{"compound": "Cu₅NiCo₄", "space_group": "Cm", "system": "biaxially strained by -1.2% in the (100) plane", "method": "GGA-PBEsol", "maximum first-shell bond length around nickel [Å]": 2.529, "strain perpendicular to the (100) plane [%]": 1.149}